VNbWP3 in #146 was studied in r2SCAN, where its volume of the conventional unit cell (hexagonal axes) equals 262.8 Å³ and its number of formula units Z equals 3.
ScB5P6 in #38 was studied in GFN1-xTB (tight binding), where its volume of the unit cell (Z = 2) equals 368.5 Å³.
Fe2Co3Pt7Cu2 in #99 was studied in EAM (force field), where its cell volume V (14 atoms) equals 179.9 Å³.
Within r2SCANh, rubidium auride in #225 is found to have a volume of the unit cell (8 atoms) of 340.2 Å³ and a volume per atom of 42.53 Å³.
Within PET-MAD-S 1.6 (machine-learned potential), CsNaTlBi in #160 is found to have a unit cell volume (hexagonal axes) of 490.1 Å³, a number of atoms in the cell of 12 and a volume per atom of 40.84 Å³.
CdGeTeSe in #156 was studied in r2SCAN+rVV10, where its volume of the unit cell (Z = 1) equals 112.3 Å³.
CaAlSi in #12 was studied in r2SCAN, where its unit cell volume (Z = 8) equals 518.4 Å³.
MgZnGeO4 in #74 was studied in PBEsol, where its cell volume (Z = 4) equals 289.2 Å³ and its volume per atom equals 10.33 Å³.
Within r2SCAN, AgCuI2 in #140 is found to have a volume of the conventional unit cell of 433.9 Å³ and a number of formula units Z of 4.
AlBN2 in #35 was studied in vdW-DF, where its volume of the conventional unit cell equals 98.98 Å³ and its number of formula units Z equals 2.
Rb3K3MgCl8 in R-3m was studied in r2SCAN+rVV10, where its unit cell volume (hexagonal axes, Z = 3) equals 1485 Å³ and its volume per atom equals 33.01 Å³.
Within r2SCAN+U, chromium tantalate in #65 is found to have a unit cell volume (12 atoms) of 130.3 Å³.